formula	space group	theory	remark	result
HfSi3N4	P4/mmm	GGA-PBEsol	-	conventional cell volume 95.75 Å³; number of formula units Z 1; volume per atom 11.97 Å³
LiTlZrF6	P312, #149	r2SCAN+rVV10	-	cell volume V (9 atoms) 149.5 Å³
PdAu	R-3m, #166	GGA-PBE	-	unit cell volume (hexagonal axes) 99.51 Å³; number of formula units Z 3; volume per atom 16.58 Å³
Mo2SSe3	P3m1, #156	GFN1-xTB (tight binding)	doubtful: it relaxed to a cell whose proportions differ from the given one's by over 8%	unit cell volume 235.2 Å³; number of formula units Z 2; volume per atom 19.60 Å³
MgTi3Pt4Ge4	P-43m	r²SCAN	-	volume of the conventional unit cell 213.7 Å³; number of formula units Z 1
V8SiGe3	P422	MACE-MPA-0 (machine-learned potential)	-	unit-cell volume 164.4 Å³; number of formula units Z 1
Ir4CuAl2Ga	Fmm2	GGA-PBEsol	-	unit cell volume (32 atoms) 424.7 Å³
CaCd2In	Cmcm, #63	r²SCAN	-	unit-cell volume (Z = 4) 402.6 Å³
ZrBi	P2_13, #198	PET-OMAD-S (machine-learned potential)	-	unit cell volume (Z = 4) 190.2 Å³
Na3BrI2	I4/mmm, #139	HSE	-	volume of the conventional unit cell (Z = 2) 381.1 Å³
LaAg2Sn	P6_3/mmc, #194	r²SCAN	-	volume of the unit cell (Z = 2) 193.3 Å³
Hf3ZrCN3	P4/mmm, #123	HISS	-	unit-cell volume (8 atoms) 94.65 Å³
spinel iron orthogermanate	-	r²SCAN	-	unit cell volume (Z = 8) 589.7 Å³
Ta3NbGa2B2	Cm, #8	GGA-PBEsol	-	unit cell volume 235.3 Å³; number of formula units Z 2
CrPd2Rh	P4/mmm, #123	GGA-PBEsol	-	unit cell volume (4 atoms) 54.89 Å³
chalcopyrite lithium indium selenide	I-42d, #122	r²SCAN	-	volume of the conventional unit cell (Z = 4) 421.3 Å³
InCl3 (indium(III) chloride)	C2/m, #12	r2SCAN+D3(BJ)	-	conventional cell volume (Z = 4) 425.9 Å³
LiBeGe	P-6m2, #187	GGA-PBEsol	-	volume of the unit cell 40.08 Å³; number of formula units Z 1
Bi8Zn16V7SbO48	P1, #1	r²SCAN	-	conventional cell volume 1046 Å³; number of formula units Z 1
C10H6Cl3NO2S	P-1	r2SCAN+rVV10	-	cell volume V (46 atoms) 559.8 Å³; volume per atom 12.17 Å³
Sc2GeSiO7	Cm, #8	GGA-PBE	-	volume of the unit cell 269.7 Å³; number of atoms in the cell 22
TiNb2Ru3	P4/mmm, #123	GGA-PBEsol	-	volume of the conventional unit cell 90.00 Å³; number of atoms in the cell 6; volume per atom 15.00 Å³
ordered Sn0.5Ge0.5	F-43m, #216	PET-OMat-S (machine-learned potential)	-	unit cell volume (8 atoms) 240.0 Å³
FePt3Ni2	Cmmm	EAM (force field)	-	cell volume 152.2 Å³; number of formula units Z 2
orthorhombic tungsten ditelluride	-	PBE+D3(BJ)	-	cell volume V 296.6 Å³; number of atoms in the cell 12
Ac2TeS2	P-3m1, #164	r2SCAN+rVV10	-	cell volume (5 atoms) 165.9 Å³
CsHgAlSe3	C2/c	r²SCAN	-	cell volume 1609 Å³; number of atoms in the cell 48; volume per atom 33.52 Å³
Pt2Al	Fm-3m, #225	optB88-vdW	-	unit-cell volume (Z = 4) 197.1 Å³; volume per atom 16.43 Å³
Ga5P2As2Sb	R3m, #160	GGA-PBE	-	volume of the unit cell (hexagonal axes, 30 atoms) 712.5 Å³
TiZnAl	P-6m2, #187	GGA-PBEsol	-	unit-cell volume 45.36 Å³; number of formula units Z 1; volume per atom 15.12 Å³
PdWP2	P6_3/mmc, #194	r²SCAN	-	cell volume (Z = 2) 120.9 Å³
ScIr(BO3)2	R-3, #148	r²SCAN	-	volume of the unit cell (hexagonal axes, 30 atoms) 289.2 Å³